r2SCAN+rVV10 run on melt-quenched amorphous InSe4 (remark: a learned potential made the glass) finished: material density = 4.876 g cm⁻³, E = 20.316 GPa, mean coordination number (MCN) = 2.844, average bond length = 2.579 Å, per-atom formation energy = -0.220 eV atom⁻¹
r2SCAN+rVV10 run on Cr3MoSe8 [Pm] (remark: may be too low, without LO-TO splitting) finished: upper limit of the phonon spectrum = 349 cm^-1
DD-r2SCANH with spin-orbit coupling run on double perovskite Sr2YSbO6 finished: excess of the smallest direct bandgap over the fundamental bandgap at the DD-r2SCANH level = 0.07 eV
r2SCAN+rVV10 run on TlSrO2Br [P21/m] finished: calculated smallest direct band-gap energy Eg,dir = 2.67 eV, bandgap calculated with spin–orbit coupling (SOC) = 2.28 eV
DFT-PBEsol run on LaTi2Ir3 [P4/mmm] finished: mean density of states in a window of roughly ±0.4 eV centred on EF = 0.588 states/eV per atom, max. Γ phonon freq. (computed cell) = 319.3 cm^-1
DFT-r2SCAN run on YGaN2 [P-3m1] finished: optical absorption threshold at 10 per micron = 2.072 eV, spectral reflectance at 589 nm = 28.75 %, refractive index at a wavelength of 589 nm = 3.231, extinction coefficient k at 589 nm = 0.487, refractive index at a wavelength of 193 nm = 2.382, extinction coefficient k at 193 nm = 1.517
DFT-r2SCAN run on Zr3PdPt2Zn3 [P-62m] finished: worst-axis ρ0λ = 20.4 ×10⁻¹⁶ Ω m²
r2SCANh run on Sb3AsTe6 [R3m] finished: formation enthalpy = -0.07 eV atom⁻¹
DFT-r2SCAN run on LaRh3Si2 [P6/mmm] finished: shear modulus G = 99.7 GPa, E = 252 GPa, Poisson's ratio = 0.26, D_calc = 8.40 g cm⁻³, B = 178 GPa, A^U = 0.07
DFT-PBEsol run on Ag2TiS3 [Cmc21] finished: D_calc = 4.789 g cm⁻³, mean NN distance = 2.308 Å, a-axis length = 11.13 Å, length of lattice vector b = 6.683 Å, c-axis lattice parameter = 6.709 Å, mean Ti-site bond distance (CN = 4) = 2.279 Å
DFT-PBEsol run on PdRu8 [I4/mmm] finished: elastic stiffness c33 = 501.4 GPa, elastic stiffness c44 = 249.3 GPa, Poisson's ratio νH in the Hill approximation = 0.250, isotropic aggregate VP = 6.783 km/s, transverse sound velocity vt of the polycrystalline aggregate = 3.917 km/s, Debye temperature (elastic) = 543.8 K
r2SCAN+rVV10 run on Ag2CuBrCl2 [Cmc21] finished: energy above the convex hull = 40 meV per atom, E_coh = 2.97 eV atom⁻¹, D_calc = 5.27 g cm⁻³
DFT-r2SCAN run on BaPdIn2Sn [I4mm] finished: shear modulus G = 25 GPa, E = 65 GPa
r2SCAN+rVV10 run on Ba5Se4Br [Immm] finished: small-sphere absorption in water over the 400–700 nm range = 0.50 μm²/μm³, small-sphere absorption in water over the 700–1350 nm range = 15 μm²/μm³
vdW-DF run on WNi3 [P21/m] finished: mean density of states in a window of roughly ±0.4 eV centred on EF = 0.696 states/eV per atom
DFT-r2SCAN run on Hf3Au4Al2 [C2/m] finished: atomic volume = 17.9 Å³ per atom
r2SCAN+rVV10 run on AuAlTe [C2/m] finished: bare conduction-electron plasma energy Ep = 1.55 eV, lowest principal unscreened plasma frequency = 1.30 eV, lowest bulk plasmon energy = 15.81 eV, solar absorptivity of the opaque material = 57 %, fraction of daylight transmitted by a 10-nm-thick film = 35 %, hyperbolic bandwidth = 0.00 eV
r2SCAN+U+rVV10 run on TlAgMnBr6 [P312] finished: barycentre of the filled part of the Mn 3d band referenced to the Fermi energy = -3.73 eV, per-atom electron population of the occupied Br(4p) states = 5.4, barycentre of the filled part of the Br 4p band referenced to the Fermi energy = -2.27 eV
DFT-r2SCAN run on BaNb7O9(1 0 0) slab [P4/mmm], BaNb2O5-terminated, with Nb5O4 beneath finished: electron work function = 2.41 eV
r2SCAN+rVV10 shifted to the HSE06 gap run on Cu2MnSnTe4 [I-42m] finished: refractive index for 589 nm light polarised normal to the c axis = 3.05, refractive index at 589 nm for light polarized along c = 3.21
r2SCAN+rVV10 run on Ca6TeSe5 [C2/m], temperature: 600 K finished: intragrain lattice thermal conductivity along a for a grain size of 100 nm = 2.7 W/(m K), lattice thermal conductivity κL of an individual 100 nm crystallite along the b axis = 2.5 W/(m K), intragranular κ_lat along the c axis (grain size 100 nm) = 2.8 W/(m K)
DFT-r2SCAN run on YRh2Sn [I4/mmm] finished: Drude plasma frequency = 4.58 eV, square root of the mean-square Fermi velocity = 6.55 ×10⁵ m/s, figure of merit ρ0λ = 16.0 ×10⁻¹⁶ Ω m², minimum unscreened plasma frequency = 2.58 eV, Drude plasma energy (maximum over directions) = 7.06 eV, ρλ product along the best axis = 7.01 ×10⁻¹⁶ Ω m²
r2SCAN+rVV10 run on Y3As2 [Pnma] finished: net magnetization = 0.00 μB per atom
DFT-r2SCAN run on ScCu5Al2 [P4/mmm] finished: small-sphere absorption in water over the 400–700 nm range = 18 μm²/μm³, small-sphere absorption in water over the 700–1350 nm range = 4.5 μm²/μm³